ScGaPAs (space group R3m) by PBEsol → unit cell volume (hexagonal axes, 12 atoms) 289.6 Å³, volume per atom 24.13 Å³
YFe(AsO₄)₂ (space group #119) by r²SCAN+U → unit cell volume (Z = 2) 289.0 Å³, volume per atom 12.04 Å³
AlScIrPt (space group #216) by r²SCAN+rVV10 → unit cell volume 245.5 Å³, number of formula units Z 4
Sc₂HfCdC (space group #123) by PET-OMAD-S (machine-learned potential) → unit cell volume 89.82 Å³, number of formula units Z 1
ScNi₄Al (space group #65) by vdW-DF3-opt1 → unit cell volume (Z = 2) 154.7 Å³, volume per atom 12.89 Å³
HfMoSe₃Te (space group #156) by r²SCAN+rVV10 → unit cell volume 143.5 Å³, number of atoms in the cell 6
Pd₃Sn (space group #139) by SevenNet-l3i5 (machine-learned potential) → unit cell volume (Z = 2) 131.7 Å³
Be2Si2P3Sb (space group C2) by PBEsol → unit cell volume (16 atoms) 291.4 Å³, volume per atom 18.21 Å³
Hg2Zn4S3Se3 (space group P3m1) by r2SCAN → unit cell volume (12 atoms) 278.4 Å³
BaSr₃Li₃AgAs₄ (space group #8) by r2SCAN → unit cell volume 597.3 Å³, number of atoms in the cell 24
rutile SnO2 (space group P42/mnm) by optB88-vdW → unit cell volume (Z = 2) 74.92 Å³
BaRh₄Sn₁₂ (space group #204) by r2SCAN → unit cell volume 845.6 Å³, number of atoms in the cell 34
BaCaZn2Bi4 (space group Imma) by PET-OMAD-S (machine-learned potential) → unit cell volume 913.9 Å³, number of formula units Z 4
Mg₂SnSiN₄ (space group #121) by r²SCAN+rVV10 → unit cell volume 192.0 Å³, number of formula units Z 2
TaNbMo2 (space group P4/mmm) by rMS-RPBEl → unit cell volume 66.22 Å³, number of atoms in the cell 4, volume per atom 16.55 Å³
Hf₂NbTe₂ (space group #139) by PBE → unit cell volume 253.1 Å³, number of formula units Z 2, volume per atom 25.31 Å³
Y₆ScAlN₈ (space group #10) by PBEsol → unit cell volume 211.1 Å³, number of formula units Z 1
NiB (space group #63) by r2SCAN → unit cell volume (Z = 4) 63.20 Å³, volume per atom 7.900 Å³
Zn₅STe₄ (space group #44) by PET-OMAD-S (machine-learned potential) → unit cell volume 520.6 Å³, number of formula units Z 2
MnPSe₃ (space group #148) by rVV10 → unit cell volume (hexagonal axes, 30 atoms) 713.4 Å³
VNbO₄ (space group #119) by PBE → unit cell volume (12 atoms) 149.0 Å³
W₂IrNi (space group #47) by MACE-MPA-0 (machine-learned potential) → unit cell volume (4 atoms) 57.02 Å³, volume per atom 14.25 Å³
Zn₈Ti₇VN₁₆ (space group #1) by r²SCANh → unit cell volume 379.5 Å³, number of atoms in the cell 32, volume per atom 11.86 Å³
MgZn2HgSe4 (space group C2) by PBEsol → unit cell volume 396.9 Å³, number of formula units Z 2, volume per atom 24.81 Å³
Pb₂HfTiO₆ (space group #44) by SevenNet-l3i5+D3(BJ) (machine-learned potential) → unit cell volume 284.7 Å³, number of formula units Z 2, volume per atom 14.23 Å³
Hf₂SSeTe₂ (space group #156) by HSE06+D3(BJ) → unit cell volume 302.4 Å³, number of formula units Z 2
ZrWMo₂S₈ (space group #25) by PBE+D3(BJ) → unit cell volume 218.1 Å³, number of atoms in the cell 12
Zr2TiTe4 (space group C2/m) by r²SCAN+rVV10 → unit cell volume 369.2 Å³, number of formula units Z 2, volume per atom 26.37 Å³
B₃N₂P (space group #8) by rev-vdW-DF2 → unit cell volume (Z = 2) 115.8 Å³
ZrIrCuIn (space group #216) by BEEF-vdW → unit cell volume (16 atoms) 279.9 Å³
LaC₂ (space group #15) by r2SCAN → unit cell volume (12 atoms) 207.4 Å³, volume per atom 17.28 Å³
CaPdAlSi₂ (space group #119) by r²SCAN+rVV10 → unit cell volume 174.3 Å³, number of formula units Z 2